crystal; space group; theory; remark; result
thorium nitride bromide; P4/nmm, tetragonal; r²SCAN+D4; -; unit cell volume (Z = 2) 128.8 Å³
RuB; Immm; r2SCAN meta-GGA; -; "unit cell volume 82.04 Å³; number of formula units Z 4"
sodium antimonate; P4/mbm, tetragonal; DFT (PBEsol); -; "unit cell volume 117.0 Å³; number of formula units Z 2; volume per atom 11.70 Å³"
LiSc2TcAg2; P4/mmm, tetragonal; DFT (PBEsol); -; unit cell volume (6 atoms) 101.6 Å³
Pd2SbTe; P-6m2, hexagonal; r2SCAN meta-GGA; -; "unit cell volume 85.04 Å³; number of formula units Z 1"
HgBe3S3Te; R3m, rhombohedral; r2SCAN meta-GGA; -; "unit cell volume (hexagonal axes) 461.0 Å³; number of atoms in the cell 24; volume per atom 19.21 Å³"
CuHgAlBr6; C2, monoclinic; r²SCAN+D4; -; "unit cell volume 554.2 Å³; number of atoms in the cell 18; volume per atom 30.79 Å³"
PdPtSe2S2; P-1, triclinic; MACE-MPA-0 (machine-learned potential); doubtful: it relaxed to a cell whose proportions differ from the given one's by over 8%; "unit cell volume 295.9 Å³; number of atoms in the cell 12"
RbTlIn2Cl4; P2/m, monoclinic; mBEEF; -; "unit cell volume 283.5 Å³; number of atoms in the cell 8; volume per atom 35.43 Å³"
SrCaSc2O5; C2/m; r2SCAN meta-GGA; -; "unit cell volume 1843 Å³; number of atoms in the cell 144"
Sc5SeTe4; R-3m; r²SCAN+D3(BJ)-ATM; -; "unit cell volume (hexagonal axes) 722.0 Å³; number of formula units Z 3"
Sb4SSe3Te2; R3m, rhombohedral; PET-OMAD-S+D3(BJ) (machine-learned potential); -; "unit cell volume (hexagonal axes) 777.9 Å³; number of atoms in the cell 30; volume per atom 25.93 Å³"